Simulation summary

DFT (r2SCAN) run on Al₃GaP₂As₂ in Amm2 finished: unit cell volume = 346.1 Å³, number of formula units Z = 2, volume per atom = 21.63 Å³
rev-vdW-DF2 run on LaFCl₂ in P6₃/mmc finished: unit cell volume = 192.1 Å³, number of formula units Z = 2